First-principles data

r2SCAN+rVV10 run on tetragonal K5BiCl8 (space group I-4, no. 82) finished: energy above hull = 30 meV/atom, cohesive energy = 3.26 eV/atom, density = 3.06 g/cm³, formation energy with spin-orbit coupling = -1.967 eV/atom
r2SCAN+rVV10 run on orthorhombic SiP2 (space group Pbam, no. 55) finished: energy above hull = 23 meV/atom, cohesive energy = 4.12 eV/atom, density = 2.41 g/cm³